Simulation summary

- C14 TaCo₂ in P6₃/mmc, no. 194, at 300 K: DFT-r2SCAN median free path of the heat carriers 18 nm, median phonon group velocity (heat-carrying modes) 2.0 km/s, median heat-carrier lifetime 11 ps
- ScAg₈Al₄ in I4/mmm, no. 139: DFT-r2SCAN width of the hyperbolic region 0.00 eV, absorptive part ε_2 of the interband dielectric function averaged from 800 to 2500 nm 43